Calculations on intermetallic ScAlIn (space group F-43m, cubic) with r2SCAN yield a λ_ep of 0.378 and an electron mean free path at room temperature of 4.918 nm. With PBEsol, we obtain for CoCuIn3 (space group P3m1) (+3% biaxial strain in the (11-20) plane, other dimensions held) a λ_ep of 0.185 and an electron mean free path at room temperature of 12.94 nm. Calculations on ordered Hf0.25Zr0.75C (space group Pm-3m, cubic) (on the lattice of HfNb3C4) with PBEsol yield a λ_ep of 0.138 and an electron mean free path at room temperature of 33.24 nm. With PBEsol, we obtain for WTi2C3 (tungsten titanium carbide) (space group Cm, monoclinic) a λ_ep of 0.857 and an electron mean free path at room temperature of 1.528 nm.